At the HSE06 level, Hg2ZnI2Br4 (C222) shows a calculated minimum direct band gap of 2.62 eV.